First-principles data

Formula, Symmetry, Theory, Remark, Total magnetic moment per formula unit [μB]
BiSbCl8, Pnma, r²SCAN, -, 0.00
Ta3NbN6, P63/mcm, r2SCAN+rVV10, -, 0.00
TmCuTe2, P3m1, r2SCAN+rVV10, 4f moments left out, 0.00
domeykite (Cu3As), -, r²SCAN, -, 0.00
Na5AmNbP4, Cc, r²SCAN, -, 7.00
Ce3Ni2B2N3, I4/mmm, r2SCAN+rVV10, -, 1.89
TaSb3O8, P-1, r²SCAN, -, 0.00
Aurivillius-phase CaBi2Ta2O9, Cmc21, r²SCAN, -, 0.00
SmAlO3, Pnma, HSE06, 4f moments left out, 0.00
ZnBe2Te3, Imm2, r2SCAN+rVV10, -, 0.00
Mg7Sn, P-6m2, r²SCAN, -, 0.00
SrMgBiI, P-3m1, r2SCAN+rVV10, -, 0.00
Li2MgSiSe4, P21/c, r2SCAN+rVV10, -, 0.00
MgVPd4, P4/mmm, r²SCAN, -, 0.00
K6FeCrS6, Cm, r²SCAN, -, 0.00
LaFeCo, Imma, GAM, -, 3.08
InGeCrF6, P3, TASK, another spin order may be lower, 3.00
Mg3MnSe4, Pmn21, r2SCAN+rVV10, -, 0.00
TiMn2Sb, Fm-3m, r²SCAN, doubtful, 5.06
Be2Fe2GeSiO8, R3, r2SCAN+U, the magnetic order is undecided, 0.00
Gd16Si7O36(AsO4), P1, r²SCAN, the magnetic order is undecided, 15.00
GeBrCl2, C2/c, r2SCAN+rVV10, -, 0.00
TmNi2Al3, P6/mmm, r²SCAN, 4f moments left out, 0.00
Co2Ag3, R-3m, PBEsol, another spin order may be lower, 3.44
Bi5Ru2O12, C2/m, r²SCAN, -, 0.00
Ge8H24N6NiO4, P-1, MN15-L, another spin order may be lower, 2.00
Tl3Cr2SbO6, C2/m, r²SCAN, -, 0.00
Ga2Te2Se, Imm2, HSE06+D3, -, 0.00
TlVO3, Pbcm, r²SCAN, -, 0.00
PtCoGe, P3m1, LDA, -, 0.00
K2CuBr4, P4/mmm, LDA, -, 0.00
GdNbO4, C2/c, HSE06, other calculations of this phase find no net moment, 7.00